First-principles data

Q: What does r²SCAN+rVV10 with HSE06 band edges give for a N<sub>Se</sub> center in orthorhombic ZnTmCsSe<sub>3</sub> [Cmcm] (4c site (0, 0.95, 0.25)) (remark: further charges may be stable; 4f levels left out)?
A: The transition level ε(0/-1) measured from the VBM is 0.43 eV and the transition level ε(0/-1) measured down from the CBM is 2.64 eV.

Q: What does r²SCAN+rVV10 with HSE06 band edges give for a Co<sub>In</sub> center in monoclinic InBiS<sub>3</sub> [P2<sub>1</sub>/m]?
A: The unpaired electron count at charge +3 is 1, the unpaired electron count at charge +2 is 0.00, the unpaired electron count at charge 0 is 0.00, the unpaired electron count at charge -1 is 3 and the unpaired electron count at charge -2 is 2.

Task: estimate the PBEsol result for NaLiCo2O4 [R-3m] (1 + 1 superlattice).
Answer: formation energy -1.46 eV/atom

Task: estimate the r2SCAN result for HfW [Fd-3m].
Answer: softest optical mode frequency at q = 0 (negative if unstable) 116.1 1/cm

Q: What does r²SCAN+rVV10 and r²SCAN give for alpha-molybdenum ditelluride?
A: The electron Fröhlich coupling constant is 0.064, the electron polaron binding energy is 2.0 meV, the electron polaron effective mass is 0.53 m₀, the hole Fröhlich parameter α<sub>h</sub> is 0.102, the polaronic binding energy of a hole is 3.2 meV and the hole-polaron mass m<sub>pol</sub> is 1.4 m₀.

Task: estimate the PBEsol result for cubic ReWTi<sub>2</sub>(100) [Fm-3m].
Answer: E<sub>surf</sub> 2.81 J m-2

Task: estimate the r²SCAN with HSE06 band edges result for a V<sub>As</sub> center in monoclinic Al<sub>2</sub>GaAs<sub>3</sub> [Cc] (Wyckoff position 4a (0.37, 0.42, 0.12)) (remark: further charges may be stable).
Answer: transition level ε(-1/-2) measured from the VBM 1.72 eV, transition level ε(-1/-2) measured down from the CBM 0.36 eV, transition level ε(-2/-3) measured from the VBM 2.00 eV and transition level ε(-2/-3) measured down from the CBM 0.08 eV

Q: What does SevenNet-0 (machine-learned potential) give for orthorhombic Al<sub>3</sub>Mn [Fmmm]?
A: The volume is 13.7 Å3/atom.

Q: What does r2SCAN give for orthorhombic RuRhO<sub>4</sub> [Cmmm]?
A: The formation energy is -1.10 eV/atom.

Q: What does PBEsol give for tetragonal Al<sub>8</sub>RhTi<sub>2</sub> [P4/mmm]?
A: The softest optical mode frequency at q = 0 (negative if unstable) is 125.1 1/cm, the basal-plane resistivity due to electron-phonon scattering at 300 K is 17.08 μΩ cm, the 300 K lattice-scattering resistivity along c is 35.82 μΩ cm, the electron-phonon coupling constant λ is 0.339 and the mean free path of electrons at 300 K is 8.935 nm.

Q: What does r²SCAN and PBEsol+U give for rhombohedral dicopper trioxide [R-3c]?
A: The static ε<sub>r</sub> is 55.1.

Q: What does HSE06 give for Al<sub>Hf</sub>–Ta<sub>Hf</sub> in HZO [Pc] (chemically ordered alloy) (remark: some electrons of Al_Hf–Ta_Hf(-5) may be the host's own; Al_Hf–Ta_Hf(-5) may not be converged; some electrons of Ta_Hf(-4) may be the host's own)?
A: The binding energy of the complex (E<sub>F</sub> at the CBM, positive = bound) is -0.21 eV.

Task: estimate the r2SCAN result for tetragonal Co<sub>2</sub>LaSb<sub>2</sub> [I4/mmm].
Answer: plasma energy ħω_p 2.93 eV, root mean square (RMS) electron velocity on the Fermi surface 4.08 ×10⁵ m/s, electrical resistivity times electron MFP 24.1 ×10⁻¹⁶ Ω m², minimum unscreened plasma frequency 2.81 eV, maximum plasma frequency 2.99 eV and product of resistivity and electron mean free path along the most favourable axis 23.4 ×10⁻¹⁶ Ω m²

Task: estimate the r²SCAN+D3(BJ) result for hexagonal RuN<sub>3</sub>O<sub>3</sub>Cl [P6<sub>3</sub>mc].
Answer: formation energy -0.19 eV/atom

Q: What does r2SCAN give for tetragonal ZnNdAsO [P4/nmm]?
A: The Nd phonon band center is 132 1/cm, the Zn phonon band center is 131 1/cm, the As phonon band center is 150 1/cm and the O phonon band center is 406 1/cm.

Q: What does r2SCAN give for monoclinic SnAlTi<sub>6</sub> [P2<sub>1</sub>/m]?
A: The mass per unit volume is 5.17 g/cm^3, the decomposition energy (negative if stable) is 10 meV per atom, the cohesion energy is 4.68 eV/atom and the DOS(E<sub>F</sub>) is 0.55 per eV per atom.

Q: What does r2SCAN give for monoclinic ZrCu<sub>2</sub>Tl<sub>2</sub>Se<sub>4</sub> [C2/m] ((001) biaxial strain, ε = -0.5%)?
A: The E<sub>strain</sub> is 0.388 meV per atom and the direction-averaged in-plane stress σ<sub>ip</sub> (positive for tension) is -0.443 GPa.

Task: estimate the r²SCAN with HSE06 band edges result for the NbN/Ga<sub>2</sub>AsP(110) interface (remark: this method failed a lab check: a barrier's change between two contacts on one III–V crystal; this method failed a lab check: a barrier's change between two nitrides or other such compounds on Si or Ge).
Answer: Schottky barrier height for electrons 1.09 eV and Schottky barrier height for holes 0.71 eV

Q: What does r²SCAN+rVV10 give for non-crystalline Ga<sub>2</sub>O<sub>3</sub>-ZnO (37.9 mol% Ga<sub>2</sub>O<sub>3</sub>, balance ZnO) (remark: a learned potential made the glass)?
A: The mass density ρ<sub>m</sub> is 5.335 g/cm^3, the elastic modulus is 101.256 GPa, the average number of nearest neighbors per cation is 4.378, the average bond length is 1.928 Å and the formation energy per atom (E<sub>form</sub>) is -1.826 eV/atom.

Q: What does r²SCAN with HSE06 band edges give for a Mn<sub>Li</sub> center in β-lithium orthotantalate (8f (0.18, 0.38, 0.36))?
A: The unpaired electron count at charge +3 is 3, the unpaired electron count at charge +2 is 4, the unpaired electron count at charge +1 is 5, the unpaired electron count at charge 0 is 4, the unpaired electron count at charge -1 is 3 and the unpaired electron count at charge -3 is 1.

Q: What does r2SCAN give for tetragonal ZnPd<sub>3</sub>Y<sub>2</sub>Si<sub>4</sub> [P-4m2] ((001) biaxial strain, ε = +1%)?
A: The DOS within ~0.2 eV of E<sub>F</sub> is 0.276 states/eV per atom, the E<sub>strain</sub> is 1.230 meV per atom and the direction-averaged in-plane stress σ<sub>ip</sub> (positive for tension) is 1.176 GPa.

Task: estimate the HSE12s result for tetragonal Al<sub>4</sub>Mn [I4/m] (remark: doubtful).
Answer: volume 16.5 Å3/atom

Task: estimate the r²SCAN+rVV10 result for tetragonal Bi<sub>3</sub>GdO<sub>6</sub> [I-42m].
Answer: mass per unit volume 8.66 g/cm^3, decomposition energy (negative if stable) 16 meV per atom and cohesion energy 4.86 eV/atom

Task: estimate the r²SCAN+rVV10 result for tetragonal yttrium monosulfide [P4mm].
Answer: total magnetic moment per atom 0.00 μB per atom